Calculated properties

ScTiCo2 in P4/mmm, (110) surface, 8.4 Å film by rMS-RPBEl (remark: doubtful) → net moment 0.19 μB per atom
Mn3Co4Si in #139 by DFT (LDA) → net moment 1.62 μB per atom
TaNbMnB4 in #44 by DFT-r2SCAN → net moment 0.36 μB per atom
Ti2TaPt3 in #74 by DFT-r2SCAN → net moment 0.19 μB per atom
K2BaSb2 in #166 by HSE06+D3 → net moment 0.00 μB per atom
Sr4TiMo3O12 in P4/mmm by DFT-r2SCAN → net moment 0.00 μB per atom
FeWO4Cl in #59, spins parallel by LDA+U → net moment 0.71 μB per atom
YNbSi in #129 by r2SCAN+rVV10 → net moment 0.22 μB per atom
Pb2CuO2IBr in Cm by r2SCAN+rVV10 → net moment 0.00 μB per atom
BaLa2FeN4 in #63 by DFT-r2SCAN → net moment 0.00 μB per atom
CaCu(AsO4)(OH) in P212121 by r2SCAN+U → net moment 0.00 μB per atom
Ca2MgTaO6 in P21/c by DFT-r2SCAN → net moment 0.10 μB per atom
Mg3MnO4 in #65 by DFT-r2SCAN → net moment 0.00 μB per atom
RbNbB2O6 in #31 by r2SCAN+rVV10 → net moment 0.00 μB per atom
Rb2SrU2S7 in #139 by r2SCAN+rVV10 → net moment 0.00 μB per atom
La2ScSn in P4/mmm by DFT-r2SCAN → net moment 0.00 μB per atom
Ba2PdRhO6 in #12 by DFT-r2SCAN → net moment 0.10 μB per atom
As3Se2 in #166 by r2SCAN+rVV10 → net moment 0.00 μB per atom
SrNiTi(PO4)3 in #146 by r2SCAN+U → net moment 0.06 μB per atom
Sr2InIrO6 in #12 by DFT-r2SCAN → net moment 0.00 μB per atom
Ti4AlSi7 in #119 by DFT-r2SCAN → net moment 0.00 μB per atom
NaAg3Cu12O8 in #166 by r2SCAN+U → net moment 0.00 μB per atom
RbPb2NpCl8 in Pmmm by r2SCAN+rVV10 → net moment 0.33 μB per atom
BaCaFeN2 in #12 by DFT-r2SCAN → net moment 0.00 μB per atom